Hg2 O5 Re1 (P-1) | DFT-r2SCAN | E_form -1.17 eV per atom
C1 In1 Ir1 Y2 (P4/mmm) | DFT-r2SCAN | 4d orbital population per Y atom (occupied states) 2.0 | occupied Y 4d band center relative to the Fermi level -2.94 eV | 5d orbital population per Ir atom (occupied states) 7.5 | occupied Ir 5d band center relative to the Fermi level -3.42 eV | 5s orbital population per In atom (occupied states) 1.2 | occupied In 5s band center relative to the Fermi level -6.13 eV
Ba2 Ga4 Ge1 In3 (P-4m2) | DFT-r2SCAN | g(EF) 0.27 per eV per atom
S3 Sb16 Se21 (P-1), Na on the Sb site | r2SCAN+rVV10, against HSE06's band edges | acceptor CTL w.r.t. VBM 0.38 eV | depth of the defect's deepest level from the nearer band edge 0.38 eV | peak emission energy Eem of the defect 0.00 eV | classical barrier for nonradiative carrier capture 0.01 eV
Co3 Fe3 Mn1 Pt1 (P4mm) | PBEsol+DMFT (remark: not the ground state) | maximum dynamically screened moment of a d shell in the paramagnetic state 3.222 μB | max. d-shell μ_inst 3.473 μB
Mg3 O4 Zn1 (R-3m), at a temperature of 300 K | DFT-r2SCAN | 50% thermal conductivity accumulation frequency at 100 nm grain size 230 1/cm | 90% thermal conductivity accumulation frequency at 100 nm grain size 417 1/cm
Ag1 Al1 Hg2 S4 (I-42m), electrons in the conduction band | HSE06 + spin-orbit coupling | Seebeck coefficient (1e+18 cm⁻³ doping, 300 K) -266 μV K⁻¹ | Seebeck coefficient (1e+19 cm⁻³ doping, 300 K) -102 μV K⁻¹ | Seebeck coefficient (1e+20 cm⁻³ doping, 300 K) -28 μV K⁻¹
K2 Li1 Se4 Ta1 (Fddd) | r2SCAN+rVV10 | Bader partial charge averaged over K sites 0.84 e | Bader partial charge averaged over Li sites 0.87 e | Bader partial charge averaged over Ta sites 1.76 e | Bader partial charge averaged over Se sites -1.08 e
N1 O3 Sr2 Ta1 (Cmcm), electrons in the conduction band | HSE06 + spin-orbit coupling | Seebeck coefficient (1e+18 cm⁻³ doping, 600 K) -542 μV K⁻¹ | Seebeck coefficient (1e+19 cm⁻³ doping, 600 K) -344 μV K⁻¹ | Seebeck coefficient (1e+20 cm⁻³ doping, 600 K) -148 μV K⁻¹
Ga3 Hf1 Ni1 Zr1 (R3m) | PBEsol+DMFT | maximum dynamically screened moment of a d shell in the paramagnetic state 0.112 μB | max. d-shell μ_inst 1.029 μB | mass enhancement m*/m 1.101
Al1 Pt1 Y1 (P-62m) | DFT-r2SCAN (remark: doubtful: the average over energy may be far from the value at the Fermi level itself, and can even change the other way) | electronic DOS in a window of about ±0.2 eV centered on the Fermi energy 0.580 states/eV per atom
As1 Ba2 Ga1 Sn1 (P2_1/m), hole transport | HSE06 + spin-orbit coupling | Seebeck coefficient (1e+18 cm⁻³ doping, 900 K) 50 μV K⁻¹ | Seebeck coefficient (1e+19 cm⁻³ doping, 900 K) 85 μV K⁻¹ | Seebeck coefficient (1e+20 cm⁻³ doping, 900 K) 138 μV K⁻¹ | Seebeck coefficient (1e+21 cm⁻³ doping, 900 K) 43 μV K⁻¹
MgScPt (Pnma), neutral Sc-on-Mg antisite, 24-atom cell, from the pure elements | DFT-HSE06 (remark: doubtful: it includes the strain energy of another functional's geometry) | defect formation energy -0.16 eV
Ga1 Pt3 Ti2 (P4/mmm) | DFT-PBEsol | average volume per atom 15.2 Å³/atom
Al2 Ba1 N4 O4 Si3 (Cmc2_1) | DFT-HSE06 | computed direct band gap 4.95 eV | computed Eg^SOC 4.95 eV
Cu2 Ga2 Hf1 Ni2 Ti1 (P-4m2) | DFT-r2SCAN | Hf-5d N(EF) per eV per Hf atom 0.61 | Ti-3d N(EF) per eV per Ti atom 0.76 | Ni-3d N(EF) per eV per Ni atom 0.40 | Cu-3d N(EF) per eV per Cu atom 0.14 | Ga-4s N(EF) per eV per Ga atom 0.011 | Ga-4p N(EF) per eV per Ga atom 0.20
N2 Ti1 W1 Zr2 (Amm2) | MS0 (remark: doubtful: it includes the strain energy of another functional's geometry) | E_form -1.00 eV per atom
Mn3 O8 P2 (P2_1/c) | DFT-HSE06 | max. abs. magnetic moment per Mn atom (within atomic spheres) 4.29 μB
La2 O4 (C2/m), N on the O site, Wyck. 4i, x/a = 0.43, y/b = 0, z/c = 0.57 | r2SCAN with HSE06 band edges | unpaired-spin count for q = +1 2 | unpaired-spin count for q = 0 1 | unpaired-spin count for q = -1 0.00
Ag1 Mg2 Sn1 (P4/mmm) | DFT-r2SCAN | EFG Vzz (Mg) -0.17 ×10²¹ V/m² | electric field gradient asymmetry η at the magnesium nucleus 0.35 | absolute value of eQV_zz/h at the magnesium nucleus 0.800 MHz | highest NQR transition frequency for Mg 0.235 MHz | EFG Vzz (Ag) 1.43 ×10²¹ V/m² | electric field gradient asymmetry η at the silver nucleus 0.00
Ca1 O4 Ti2 (Cmcm) | PBEsol+DMFT at 600 K with a fixed double counting | magnetic-ion PDOS normalized to the total DOS at the poorer DMFT gap edge (0 when the gap is absent or determined by a wide band) 0.00 %
Mg2NiCu3 (R-3m), (10-11) surface, ending in half a plane of Cu over Mg | DFT-r2SCAN | surface energy γ 1.53 J/m²
C9H19NO7 (P1) | r2SCAN+rVV10 | rate of change of the band gap with pressure -11.3 meV/GPa | computed band gap volume deformation potential 0.21 eV | computed volume deformation potential of the minimum direct band gap 0.09 eV | bulk modulus (K) 18.8 GPa
Ge1 Mn5 Po3 (P4/nmm) | r2SCAN+rVV10 | mass per unit volume 6.94 g/cm^3 | E_hull (compound itself excluded from the hull) 29 meV/atom | crystal binding energy relative to isolated atoms 3.45 eV per atom
Ag1 As6 Li1 Si3 Sn2 (I222) | r2SCAN+rVV10 | total magnetic moment per atom 0.00 μ_B/atom
C14H11N3O2 (P-1) | r2SCAN + spin-orbit coupling | energy separation of the spin-split valence bands 0.00 meV | spin-splitting parameter α of the valence band 0.00 eV Å | conduction-band spin splitting Δc 0.00 meV | conduction band spin splitting parameter αc 0.00 eV Å
amorphous MnCoHf (atomic ratio Mn:Co:Hf = 56:31:13) | DFT-r2SCAN (remark: a learned potential made the glass; some cells are partly ordered) | harmonic vibrational heat capacity per unit mass at 500 K 0.338 J/g·K | harmonic vibrational heat capacity per unit mass at 600 K 0.340 J/g·K
Mg9InSn2 (P4/mmm) | DFT-r2SCAN | bulk modulus B0 47 GPa
B1 Pd2 (Pnnm), Cu on the Pd site, 1-in-16 replacement | DFT-HSE06 (remark: doubtful: it includes the strain energy of another functional's geometry) | energy of substitution 1.25 eV
Ba1 Mg1 Nb1 O6 Y1 (P1) | DFT-r2SCAN | low-frequency dielectric constant 20.5
Cu2 Hg1 S4 Si1 (Pmn2_1), Mg on the Cu site | DFT-HSE06 (remark: further charges may be stable) | transition level ε(0/+) measured from the VBM 1.62 eV | transition level ε(0/+) measured down from the CBM 0.02 eV
B2 Dy1 Os1 (Pnma) | DFT-r2SCAN | shear modulus 137 GPa | E 341 GPa | ν 0.24 | mass per unit volume 12.6 g/cm^3 | bulk modulus (K) 218 GPa | universal anisotropy 0.20